δ-gadolinium pyrosilicate (Gd2Si2O7) (Pnma, No. 62) / r2SCAN meta-GGA / lattice vibrational entropy at 50 K: 14 J/(mol K) / lattice vibrational entropy at 100 K: 53 J/(mol K) / lattice vibrational entropy at 200 K: 133 J/(mol K) / lattice vibrational entropy at 298 K: 201 J/(mol K) / lattice vibrational entropy at 600 K: 354 J/(mol K) / lattice vibrational entropy at 1000 K: 484 J/(mol K)
CaVNiP2 (I-4m2, No. 119) / r2SCAN meta-GGA / E_above_hull: 41 meV atom⁻¹ / cohesive energy E_c: 4.61 eV per atom / density of states at the Fermi energy: 0.31 per eV per atom / band value of the electronic specific heat coefficient: 3.70 mJ/(mol K²) / calculated density: 4.24 g/cm^3
K4ThPu3S8 (R-3m) / r²SCAN+rVV10 / E_above_hull: 9 meV atom⁻¹ / cohesive energy E_c: 4.85 eV per atom / density of states at the Fermi energy: 0.58 per eV per atom / band value of the electronic specific heat coefficient: 21.8 mJ/(mol K²) / calculated density: 5.26 g/cm^3 / spin-orbit-corrected formation energy per atom: -1.971 eV per atom
MgAuAs (P63/mmc) / r2SCAN meta-GGA / E_above_hull: 220 meV atom⁻¹ / cohesive energy E_c: 2.93 eV per atom / density of states at the Fermi energy: 0.15 per eV per atom / band value of the electronic specific heat coefficient: 1.11 mJ/(mol K²) / calculated density: 8.27 g/cm^3 / spin-orbit-corrected formation energy per atom: -0.279 eV per atom
KBeCrTe3 (Cmcm, No. 63) / r²SCAN+rVV10 / E_above_hull: 33 meV atom⁻¹ / cohesive energy E_c: 3.34 eV per atom / density of states at the Fermi energy: 0.14 per eV per atom / band value of the electronic specific heat coefficient: 1.98 mJ/(mol K²) / calculated density: 4.89 g/cm^3 / spin-orbit-corrected formation energy per atom: -0.655 eV per atom
V5Sb4 (I4/m) / r2SCAN meta-GGA / isochoric heat capacity C_V at T = 50 K: 60.3 J/(mol K) / isochoric heat capacity C_V at T = 100 K: 139.5 J/(mol K) / isochoric heat capacity C_V at T = 200 K: 196.2 J/(mol K) / isochoric heat capacity C_V at T = 298 K: 210.6 J/(mol K) / isochoric heat capacity C_V at T = 600 K: 220.5 J/(mol K) / isochoric heat capacity C_V at T = 1000 K: 223.2 J/(mol K)
ScMg3 (P4/mmm, No. 123) / r2SCAN meta-GGA / E_above_hull: 0.0 meV atom⁻¹ / cohesive energy E_c: 2.32 eV per atom / density of states at the Fermi energy: 0.71 per eV per atom / band value of the electronic specific heat coefficient: 6.72 mJ/(mol K²) / calculated density: 2.15 g/cm^3
MoCu3 (Pmmn, No. 59) / PBEsol+DMFT / γ: 12.448 mJ/(mol K²)
In6Ga7 (R-3m, No. 166) / r2SCAN meta-GGA / E_above_hull: 96 meV atom⁻¹ / cohesive energy E_c: 2.54 eV per atom / density of states at the Fermi energy: 0.41 per eV per atom / band value of the electronic specific heat coefficient: 12.5 mJ/(mol K²) / calculated density: 6.84 g/cm^3
Zr4NiGaN2 (P-6m2) / PBEsol+DMFT / γ: 18.840 mJ/(mol K²)
SrCo2(AsO4)2 (P-1, No. 2) / harmonic phonons (r²SCAN+U, with PBEsol+U's Born charges) / ratio of upper to lower edge of the lowest phonon band gap (r2SCAN+U, 1 if no gap): 1.35 / vibrational zero-point energy at the r2SCAN+U level: 68.8 meV atom⁻¹ / S_vib (298 K, r2SCAN+U): 273 J/(mol K) / phonon heat capacity at 298 K in the harmonic approximation (r2SCAN+U): 243 J/(mol K)
PaPdP2 (I4/mmm) / r2SCAN meta-GGA / E_above_hull: 0.0 meV atom⁻¹ / cohesive energy E_c: 5.35 eV per atom / density of states at the Fermi energy: 0.30 per eV per atom / band value of the electronic specific heat coefficient: 2.80 mJ/(mol K²) / calculated density: 9.45 g/cm^3 / spin-orbit-corrected formation energy per atom: -1.047 eV per atom
Ni3In7 in which palladium replaces 2 of 6 nickel atoms / r2SCAN meta-GGA / relative formation volume ΔV_f/V_elements: -8.85 % / formation enthalpy: -0.274 eV/atom / energy relative to the lowest-energy decomposition products: 0.0027 eV/atom
MnFe2 (C2/m) / r2SCAN meta-GGA / E_above_hull: 72 meV atom⁻¹ / cohesive energy E_c: 4.11 eV per atom / density of states at the Fermi energy: 0.68 per eV per atom / band value of the electronic specific heat coefficient: 4.83 mJ/(mol K²) / calculated density: 7.49 g/cm^3
La3Rh6Ge5 (Pmmn) / r2SCAN meta-GGA / E_above_hull: 35 meV atom⁻¹ / cohesive energy E_c: 5.48 eV per atom / density of states at the Fermi energy: 0.40 per eV per atom / band value of the electronic specific heat coefficient: 13.3 mJ/(mol K²) / calculated density: 8.70 g/cm^3
MgTi4InN2 (P-6m2) / PBEsol+DMFT / γ: 14.296 mJ/(mol K²)